- Zn5Hg3Se4Te4 (space group Cm): PET-OMAD-S+D3(BJ) (machine-learned potential) unit-cell volume (32 atoms) 841.3 Å³, volume per atom 26.29 Å³
- Sc2RhGa (space group Fm-3m): r2SCAN+rVV10 conventional cell volume 279.8 Å³, number of atoms in the cell 16, volume per atom 17.49 Å³
- CuTi2N3 (space group R-3m): DFT (r2SCAN) volume of the unit cell (hexagonal axes) 194.4 Å³, number of formula units Z 3
- Lu3HfPd4 (space group Cm): DFT (r2SCAN) cell volume V (16 atoms) 322.1 Å³
- CdHg2Zn2Se5 (space group R3m): DFT (PBEsol) cell volume (hexagonal axes) 780.7 Å³, number of formula units Z 3
- KLaH2 (space group P-3m1): DFT (r2SCAN) unit cell volume (4 atoms) 79.04 Å³, volume per atom 19.76 Å³
- MnNiSe2 (space group P-4m2): optPBE-vdW volume of the conventional unit cell 77.95 Å³, number of atoms in the cell 4
- Cr3CoAs4 (space group P2/m): PET-OMat-S (machine-learned potential) unit-cell volume (Z = 1) 125.3 Å³
- SrLaPt2Zn2 (space group P-3m1): DFT (r2SCAN) unit cell volume 138.3 Å³, number of atoms in the cell 6
- Sr6Pd3Ga (space group P2_1/m): DFT (r2SCAN) unit cell volume (Z = 2) 688.8 Å³
- AlAsS4 (space group Cmmm): SevenNet-0 (machine-learned potential) (remark: doubtful: it relaxed to a cell whose proportions differ from the given one's by over 8%) volume of the unit cell (12 atoms) 248.5 Å³
- BeCd4S2Se3 (space group R3m): DFT (PBEsol) unit cell volume (hexagonal axes, Z = 3) 735.9 Å³, volume per atom 24.53 Å³
- ScZr3N4 (space group Pm-3m): DFT (r2SCAN) cell volume 94.96 Å³, number of atoms in the cell 8
- Pd3Cd3Bi2 (space group Pm): DFT (PBE) conventional cell volume 175.4 Å³, number of formula units Z 1
- CoAu7 (space group I4/mmm): PET-OMat-S (machine-learned potential) (remark: not the ground state) unit cell volume 275.8 Å³, number of formula units Z 2
- CuFeCl4 (space group Cmmm): DFT (PBE) cell volume 268.1 Å³, number of formula units Z 2, volume per atom 22.34 Å³